At the hybrid DFT (HSE06) level, conduction electrons in NdB₃O₆ (neodymium metaborate) (C2/c) shows a Seebeck coefficient at 600 K (doping 1e+18 per cm³) of -765 μV/K, a Seebeck coefficient at 600 K (doping 1e+19 per cm³) of -566 μV/K, a Seebeck coefficient at 600 K (doping 1e+20 per cm³) of -368 μV/K and a Seebeck coefficient at 600 K (doping 1e+21 per cm³) of -170 μV/K. At the r2SCAN + SOC level, conduction electrons in Ba₄Zr₃O₁₀ (I4/mmm) shows a Seebeck coefficient at 600 K (doping 1e+18 per cm³) of -560 μV/K, a Seebeck coefficient at 600 K (doping 1e+19 per cm³) of -363 μV/K, a Seebeck coefficient at 600 K (doping 1e+20 per cm³) of -172 μV/K and a Seebeck coefficient at 600 K (doping 1e+21 per cm³) of -77 μV/K. At the r2SCAN + SOC level, holes in YWN3 (R3c) shows a Seebeck coefficient at 600 K (doping 1e+18 per cm³) of 782 μV/K, a Seebeck coefficient at 600 K (doping 1e+19 per cm³) of 584 μV/K, a Seebeck coefficient at 600 K (doping 1e+20 per cm³) of 387 μV/K and a Seebeck coefficient at 600 K (doping 1e+21 per cm³) of 201 μV/K. At the HSE06 + SOC level, conduction electrons in Cs₂CeCl₆ (cesium hexachlorocerate(IV)) (P3̄m1) (remark: The electrons are so heavy that they may hop rather than move in bands, which the calculation assumes) shows a Seebeck coefficient at 600 K (doping 1e+18 per cm³) of -863 μV/K, a Seebeck coefficient at 600 K (doping 1e+19 per cm³) of -664 μV/K, a Seebeck coefficient at 600 K (doping 1e+20 per cm³) of -466 μV/K and a Seebeck coefficient at 600 K (doping 1e+21 per cm³) of -264 μV/K. According to r2SCAN + SOC, conduction electrons in AgGaSeS (Cc) has a Seebeck coefficient at 600 K (doping 1e+18 per cm³) of -339 μV/K, a Seebeck coefficient at 600 K (doping 1e+19 per cm³) of -159 μV/K and a Seebeck coefficient at 600 K (doping 1e+20 per cm³) of -50 μV/K. At the HSE06 + SOC level, conduction electrons in Ag₃WO₃F₃ (R3) shows a Seebeck coefficient at 600 K (doping 1e+18 per cm³) of -539 μV/K, a Seebeck coefficient at 600 K (doping 1e+19 per cm³) of -343 μV/K, a Seebeck coefficient at 600 K (doping 1e+20 per cm³) of -160 μV/K and a Seebeck coefficient at 600 K (doping 1e+21 per cm³) of -49 μV/K. According to r2SCAN + SOC, conduction electrons in BiS₂ (bismuth disulfide) (C2/m) (remark: The undoped crystal's own electrons and holes change the coefficient by 10 μV/K or more up to 10¹⁸ per cm³ at 900 K, and the second set's often at heavier doping and lower temperature too. Those values hang on the gap, and on giving electrons and holes the same relaxation time. r2SCAN usually makes a gap too narrow. HSE06 gives these bands a gap of 1.23 eV) has a Seebeck coefficient at 600 K (doping 1e+18 per cm³) of -564 μV/K, a Seebeck coefficient at 600 K (doping 1e+19 per cm³) of -371 μV/K, a Seebeck coefficient at 600 K (doping 1e+20 per cm³) of -206 μV/K and a Seebeck coefficient at 600 K (doping 1e+21 per cm³) of -84 μV/K. According to r2SCAN + SOC, electrons in CaHgSn (P63mc) (remark: The undoped crystal's own electrons and holes change the coefficient by 10 μV/K or more up to 10²¹ per cm³ at 300 K, up to 10²¹ at 600 K and up to 10²¹ at 900 K, and the second set's often at heavier doping and lower temperature too. Those values hang on the overlap, and on giving electrons and holes the same relaxation time. r2SCAN can close a real gap. HSE06 gives these bands no gap) has a Seebeck coefficient at 600 K (doping 1e+18 per cm³) of -57 μV/K, a Seebeck coefficient at 600 K (doping 1e+19 per cm³) of -59 μV/K, a Seebeck coefficient at 600 K (doping 1e+20 per cm³) of -68 μV/K and a Seebeck coefficient at 600 K (doping 1e+21 per cm³) of -72 μV/K. According to HSE06 + SOC, conduction electrons in K₂Zn(H₂P₂O₇)₂·2H₂O (P1̄) has a Seebeck coefficient at 600 K (doping 1e+18 per cm³) of -497 μV/K, a Seebeck coefficient at 600 K (doping 1e+19 per cm³) of -302 μV/K and a Seebeck coefficient at 600 K (doping 1e+20 per cm³) of -127 μV/K. At the HSE06 + SOC level, holes in BiSbTe₂S (R3m) shows a Seebeck coefficient at 600 K (doping 1e+19 per cm³) of 222 μV/K, a Seebeck coefficient at 600 K (doping 1e+20 per cm³) of 183 μV/K and a Seebeck coefficient at 600 K (doping 1e+21 per cm³) of 81 μV/K. At the r2SCAN + SOC level, conduction electrons in Mg₂ZnO₃ (P3̄m1) shows a Seebeck coefficient at 600 K (doping 1e+18 per cm³) of -445 μV/K, a Seebeck coefficient at 600 K (doping 1e+19 per cm³) of -252 μV/K and a Seebeck coefficient at 600 K (doping 1e+20 per cm³) of -92 μV/K. At the HSE06 + SOC level, holes in AgRhF₄ (P2₁/c) shows a Seebeck coefficient at 600 K (doping 1e+18 per cm³) of 719 μV/K, a Seebeck coefficient at 600 K (doping 1e+19 per cm³) of 521 μV/K, a Seebeck coefficient at 600 K (doping 1e+20 per cm³) of 325 μV/K and a Seebeck coefficient at 600 K (doping 1e+21 per cm³) of 141 μV/K. At the r2SCAN + SOC level, conduction electrons in ordered Mg₀.₇₅Hg₀.₂₅Se (Pmn2₁) shows a Seebeck coefficient at 600 K (doping 1e+18 per cm³) of -389 μV/K, a Seebeck coefficient at 600 K (doping 1e+19 per cm³) of -201 μV/K and a Seebeck coefficient at 600 K (doping 1e+20 per cm³) of -67 μV/K. At the r2SCAN + SOC level, conduction electrons in Ta₂NbO₇F (Cmmm) shows a Seebeck coefficient at 600 K (doping 1e+18 per cm³) of -587 μV/K, a Seebeck coefficient at 600 K (doping 1e+19 per cm³) of -391 μV/K, a Seebeck coefficient at 600 K (doping 1e+20 per cm³) of -212 μV/K and a Seebeck coefficient at 600 K (doping 1e+21 per cm³) of -64 μV/K. At the HSE06 + SOC level, holes in ZrSi₂O₆ (C2/c) shows a Seebeck coefficient at 600 K (doping 1e+18 per cm³) of 799 μV/K, a Seebeck coefficient at 600 K (doping 1e+19 per cm³) of 601 μV/K, a Seebeck coefficient at 600 K (doping 1e+20 per cm³) of 403 μV/K and a Seebeck coefficient at 600 K (doping 1e+21 per cm³) of 208 μV/K. At the HSE06 + SOC level, conduction electrons in Bi₂O₃ (bismuth oxide) (P4̄2₁c) shows a Seebeck coefficient at 600 K (doping 1e+18 per cm³) of -455 μV/K, a Seebeck coefficient at 600 K (doping 1e+19 per cm³) of -261 μV/K and a Seebeck coefficient at 600 K (doping 1e+20 per cm³) of -98 μV/K. According to r2SCAN + SOC, conduction electrons in AgBiMo₂O₈ (I4̄) has a Seebeck coefficient at 600 K (doping 1e+18 per cm³) of -710 μV/K, a Seebeck coefficient at 600 K (doping 1e+19 per cm³) of -512 μV/K, a Seebeck coefficient at 600 K (doping 1e+20 per cm³) of -316 μV/K and a Seebeck coefficient at 600 K (doping 1e+21 per cm³) of -137 μV/K. At the HSE06 + SOC level, conduction electrons in Ag₂Bi₂O₂SeS (P4mm) shows a Seebeck coefficient at 600 K (doping 1e+18 per cm³) of -422 μV/K, a Seebeck coefficient at 600 K (doping 1e+19 per cm³) of -234 μV/K and a Seebeck coefficient at 600 K (doping 1e+20 per cm³) of -100 μV/K. According to HSE06 + SOC, holes in BaZnSi₃O₈ (P1̄) (remark: The holes are so heavy that they may hop rather than move in bands, which the calculation assumes) has a Seebeck coefficient at 600 K (doping 1e+18 per cm³) of 806 μV/K, a Seebeck coefficient at 600 K (doping 1e+19 per cm³) of 608 μV/K, a Seebeck coefficient at 600 K (doping 1e+20 per cm³) of 409 μV/K and a Seebeck coefficient at 600 K (doping 1e+21 per cm³) of 211 μV/K. At the HSE06 + SOC level, holes in defect chalcopyrite ZnGa2Se4 (I-4) shows a Seebeck coefficient at 600 K (doping 1e+18 per cm³) of 632 μV/K, a Seebeck coefficient at 600 K (doping 1e+19 per cm³) of 435 μV/K, a Seebeck coefficient at 600 K (doping 1e+20 per cm³) of 246 μV/K and a Seebeck coefficient at 600 K (doping 1e+21 per cm³) of 102 μV/K. According to r2SCAN + SOC, electrons in YSc2In3Se6 (C2/m) (remark: The undoped crystal's own electrons and holes change the coefficient by 10 μV/K or more up to 10¹⁹ per cm³ at 600 K and up to 10²⁰ at 900 K, and the second set's often at heavier doping and lower temperature too. Those values, of which some even have their sign reversed, hang on the gap, and on giving electrons and holes the same relaxation time. r2SCAN usually makes a gap too narrow) has a Seebeck coefficient at 600 K (doping 1e+18 per cm³) of 21 μV/K, a Seebeck coefficient at 600 K (doping 1e+19 per cm³) of -493 μV/K, a Seebeck coefficient at 600 K (doping 1e+20 per cm³) of -334 μV/K and a Seebeck coefficient at 600 K (doping 1e+21 per cm³) of -146 μV/K. According to HSE06 + SOC, holes in PtSe₂ (platinum diselenide) (R3̄m) has a Seebeck coefficient at 600 K (doping 1e+18 per cm³) of 586 μV/K, a Seebeck coefficient at 600 K (doping 1e+19 per cm³) of 428 μV/K, a Seebeck coefficient at 600 K (doping 1e+20 per cm³) of 233 μV/K and a Seebeck coefficient at 600 K (doping 1e+21 per cm³) of 75 μV/K. At the HSE06 + SOC level, holes in Ba₂Bi₂O₂Se₃ (C2/m) shows a Seebeck coefficient at 600 K (doping 1e+18 per cm³) of 597 μV/K, a Seebeck coefficient at 600 K (doping 1e+19 per cm³) of 400 μV/K, a Seebeck coefficient at 600 K (doping 1e+20 per cm³) of 216 μV/K and a Seebeck coefficient at 600 K (doping 1e+21 per cm³) of 76 μV/K. According to HSE06 + SOC, conduction electrons in La₄Te₃S₄ (C2/m) has a Seebeck coefficient at 600 K (doping 1e+18 per cm³) of -691 μV/K, a Seebeck coefficient at 600 K (doping 1e+19 per cm³) of -493 μV/K, a Seebeck coefficient at 600 K (doping 1e+20 per cm³) of -296 μV/K and a Seebeck coefficient at 600 K (doping 1e+21 per cm³) of -98 μV/K. At the r2SCAN + SOC level, holes in ordered Hg₀.₅Cd₀.₅S (Pmn2₁) (remark: The undoped crystal's own electrons and holes change the coefficient by 10 μV/K or more up to 10¹⁸ per cm³ at 600 K and up to 10¹⁹ at 900 K, and the second set's often at heavier doping and lower temperature too. Those values, of which some even have their sign reversed, hang on the gap, and on giving electrons and holes the same relaxation time. r2SCAN usually makes a gap too narrow. HSE06 gives these bands a gap of 1.25 eV) shows a Seebeck coefficient at 600 K (doping 1e+18 per cm³) of 632 μV/K, a Seebeck coefficient at 600 K (doping 1e+19 per cm³) of 447 μV/K, a Seebeck coefficient at 600 K (doping 1e+20 per cm³) of 260 μV/K and a Seebeck coefficient at 600 K (doping 1e+21 per cm³) of 109 μV/K. According to HSE06 + SOC, conduction electrons in ordered ZnSnAs₀.₅P₁.₅ (C2) has a Seebeck coefficient at 600 K (doping 1e+18 per cm³) of -315 μV/K, a Seebeck coefficient at 600 K (doping 1e+19 per cm³) of -171 μV/K and a Seebeck coefficient at 600 K (doping 1e+20 per cm³) of -154 μV/K. According to HSE06 + SOC, holes in SrSi₆N₈ (Imm2) has a Seebeck coefficient at 600 K (doping 1e+18 per cm³) of 759 μV/K, a Seebeck coefficient at 600 K (doping 1e+19 per cm³) of 561 μV/K, a Seebeck coefficient at 600 K (doping 1e+20 per cm³) of 364 μV/K and a Seebeck coefficient at 600 K (doping 1e+21 per cm³) of 170 μV/K. At the HSE06 + SOC level, holes in Mg₂PdO₄ (Imma) shows a Seebeck coefficient at 600 K (doping 1e+18 per cm³) of 745 μV/K, a Seebeck coefficient at 600 K (doping 1e+19 per cm³) of 547 μV/K, a Seebeck coefficient at 600 K (doping 1e+20 per cm³) of 350 μV/K and a Seebeck coefficient at 600 K (doping 1e+21 per cm³) of 164 μV/K. According to HSE06 + SOC, conduction electrons in SrY₂F₈ (C2/m) has a Seebeck coefficient at 600 K (doping 1e+18 per cm³) of -569 μV/K, a Seebeck coefficient at 600 K (doping 1e+19 per cm³) of -372 μV/K, a Seebeck coefficient at 600 K (doping 1e+20 per cm³) of -186 μV/K and a Seebeck coefficient at 600 K (doping 1e+21 per cm³) of -59 μV/K. At the HSE06 + SOC level, holes in TlMo3Te3 (P63/m) shows a Seebeck coefficient at 600 K (doping 1e+18 per cm³) of 8 μV/K, a Seebeck coefficient at 600 K (doping 1e+19 per cm³) of 8 μV/K, a Seebeck coefficient at 600 K (doping 1e+20 per cm³) of 5 μV/K and a Seebeck coefficient at 600 K (doping 1e+21 per cm³) of -22 μV/K. At the r2SCAN + SOC level, holes in hexagonal antiperovskite Ba₃BiN (remark: The undoped crystal's own electrons and holes change the coefficient by 10 μV/K or more up to 10¹⁸ per cm³ at 900 K, and the second set's often at heavier doping and lower temperature too. Those values hang on the gap, and on giving electrons and holes the same relaxation time. r2SCAN usually makes a gap too narrow. HSE06 gives these bands a gap of 0.99 eV) shows a Seebeck coefficient at 600 K (doping 1e+18 per cm³) of 476 μV/K, a Seebeck coefficient at 600 K (doping 1e+19 per cm³) of 283 μV/K, a Seebeck coefficient at 600 K (doping 1e+20 per cm³) of 125 μV/K and a Seebeck coefficient at 600 K (doping 1e+21 per cm³) of 57 μV/K. According to HSE06 + SOC, electrons in Ag2SnSeS2 (Cmc21) has a Seebeck coefficient at 600 K (doping 1e+18 per cm³) of -342 μV/K, a Seebeck coefficient at 600 K (doping 1e+19 per cm³) of -162 μV/K and a Seebeck coefficient at 600 K (doping 1e+20 per cm³) of -53 μV/K.